Calculations on holes in the valence band of MgCdSn2P4 (I-4) with HSE06 with spin–orbit coupling yield a Seebeck coefficient at 300 K (doping 1e+18 per cm³) of 508 μV/K, a Seebeck coefficient at 300 K (doping 1e+19 per cm³) of 318 μV/K, a Seebeck coefficient at 300 K (doping 1e+20 per cm³) of 161 μV/K and a Seebeck coefficient at 300 K (doping 1e+21 per cm³) of 52 μV/K.
Calculations on electrons in AgHfVO5 (C2/c) with r2SCAN with spin–orbit coupling yield a Seebeck coefficient at 300 K (doping 1e+18 per cm³) of -569 μV/K, a Seebeck coefficient at 300 K (doping 1e+19 per cm³) of -373 μV/K, a Seebeck coefficient at 300 K (doping 1e+20 per cm³) of -195 μV/K and a Seebeck coefficient at 300 K (doping 1e+21 per cm³) of -81 μV/K.
Calculations on n-type carriers in CaBe2P2 (P-3m1) with r2SCAN with spin–orbit coupling (remark: The undoped crystal's own electrons and holes change the coefficient by 10 μV/K or more up to 10¹⁸ per cm³ at 900 K, and the second set's often at heavier doping and lower temperature too. Those values hang on the gap, and on giving electrons and holes the same relaxation time. r2SCAN usually makes a gap too narrow. HSE06 gives these bands a gap of 1.36 eV) yield a Seebeck coefficient at 300 K (doping 1e+18 per cm³) of -611 μV/K, a Seebeck coefficient at 300 K (doping 1e+19 per cm³) of -413 μV/K, a Seebeck coefficient at 300 K (doping 1e+20 per cm³) of -219 μV/K and a Seebeck coefficient at 300 K (doping 1e+21 per cm³) of -58 μV/K.
With r2SCAN with spin–orbit coupling, we obtain for n-type carriers in Ca2InSbO6 (P2_1/c) a Seebeck coefficient at 300 K (doping 1e+18 per cm³) of -381 μV/K, a Seebeck coefficient at 300 K (doping 1e+19 per cm³) of -193 μV/K and a Seebeck coefficient at 300 K (doping 1e+20 per cm³) of -59 μV/K.
With HSE06 with spin–orbit coupling, we obtain for n-type carriers in Sr2TiSnO6 (C2/m) a Seebeck coefficient at 300 K (doping 1e+18 per cm³) of -432 μV/K and a Seebeck coefficient at 300 K (doping 1e+19 per cm³) of -234 μV/K.
Calculations on holes in the valence band of BaSrGa4O8 (Imm2) with HSE06 with spin–orbit coupling yield a Seebeck coefficient at 300 K (doping 1e+18 per cm³) of 710 μV/K, a Seebeck coefficient at 300 K (doping 1e+19 per cm³) of 512 μV/K, a Seebeck coefficient at 300 K (doping 1e+20 per cm³) of 320 μV/K and a Seebeck coefficient at 300 K (doping 1e+21 per cm³) of 158 μV/K.
Calculations on n-type carriers in Mg2SnGeP4 (I-4) with HSE06 with spin–orbit coupling yield a Seebeck coefficient at 300 K (doping 1e+18 per cm³) of -507 μV/K, a Seebeck coefficient at 300 K (doping 1e+19 per cm³) of -317 μV/K, a Seebeck coefficient at 300 K (doping 1e+20 per cm³) of -154 μV/K and a Seebeck coefficient at 300 K (doping 1e+21 per cm³) of -57 μV/K.
Calculations on n-type carriers in PbBi4Te7 (P-3m1) with HSE06 with spin–orbit coupling yield a Seebeck coefficient at 300 K (doping 1e+18 per cm³) of -101 μV/K, a Seebeck coefficient at 300 K (doping 1e+19 per cm³) of -161 μV/K and a Seebeck coefficient at 300 K (doping 1e+20 per cm³) of -40 μV/K.